DFT results

compound, space group, system, method, remark, result, measured
Rh4NiCa2As3, P-4m2, -, r2SCAN, -, mean atoms-in-molecules (AIM) charge on Ca 1.43 e; mean atoms-in-molecules (AIM) charge on Ni 0.03 e; mean atoms-in-molecules (AIM) charge on Rh -0.51 e; mean atoms-in-molecules (AIM) charge on As -0.28 e, -
Ag3PO4, Pmn2_1, -, r2SCAN, -, shear modulus μ 8.9 GPa; Young's modulus (Y) 25.7 GPa; transverse contraction ratio 0.44; density ρ 6.18 g/cc; inverse volume compressibility 72.3 GPa; universal anisotropy factor A_U 5.1, "Ag3PO4 (cubic, P-43n): density = 6.37 g/cm³ (298 K)"
FrTl5F6, C2/m, -, r2SCAN, -, E_form -1.98 eV atom⁻¹, -
AlCu3Mg2, P6_3/mmc, -, r2SCAN, -, mean atoms-in-molecules (AIM) charge on Mg 1.57 e; mean atoms-in-molecules (AIM) charge on Cu -1.29 e; mean atoms-in-molecules (AIM) charge on Al 0.74 e, -
PtFe2O6, Pnnm, -, r²SCAN+U, -, "highest spin moment in any atom-centred sphere 3.63 Bohr magnetons; altermagnetic stabilisation energy, min E_other − min E_AM -2.6 meV per magnetic atom", -
Ir2NbScSb2, Pmn2_1, -, r²SCAN with spin–orbit coupling, "The undoped crystal's own electrons and holes change the coefficient by 10 μV/K or more up to 10¹⁸ per cm³ at 600 K and up to 10¹⁹ at 900 K, and the second set's often at heavier doping and lower temperature too. Those values, of which some even have their sign reversed, hang on the gap, and on giving electrons and holes the same relaxation time. HSE06 gives these bands a gap of 0.94 eV", "S_c (undoped, 300 K) -304 μV/K; S_c (undoped, 600 K) -228 μV/K; S_c (undoped, 900 K) -202 μV/K", -
CaSb2S4, C2, -, HSE06, -, computed direct gap E_g^dir 2.14 eV; computed electronic band gap E_g with SOC included 2.11 eV; computed E_g^dir (with SOC) 2.11 eV, -
PbSn3Au2, P-4m2, -, r2SCAN, -, ΔE relative to the Pn-3m configuration -5.666 meV per atom, -
Ga6PtNi, C2/m, -, r2SCAN, -, shear modulus μ 27.5 GPa; Young's modulus (Y) 74.4 GPa; transverse contraction ratio 0.35; density ρ 8.20 g/cc; inverse volume compressibility 75.7 GPa; universal anisotropy factor A_U 2.1, -
"HfO2–Al2O3–Ta2O5 glass (67.5 mol% HfO2, 19.2 mol% Al2O3, 13.2 mol% Ta2O5)", -, -, r²SCAN+rVV10, a learned potential made the glass, density ρ 7.51 g/cc, -
SrMg2S3, P-3m1, "F on S's site, site 2d at 1/3 2/3 0.8", r²SCAN with HSE06 band edges, -, (+1/0) CTL above the VBM 3.50 eV; (+1/0) CTL below the CBM 0.03 eV, -
Zn3Se2S, Cc, "Zn vacancy (V_Zn), Wyckoff position 4a (0.02, 0.42, 0.01)", HSE06, further charges may be stable, (+2/0) CTL above the VBM 0.37 eV; (+2/0) CTL below the CBM 2.30 eV; (0/−1) CTL above the VBM 0.60 eV; (0/−1) CTL below the CBM 2.07 eV; (−1/−2) CTL above the VBM 0.93 eV; (−1/−2) CTL below the CBM 1.74 eV, -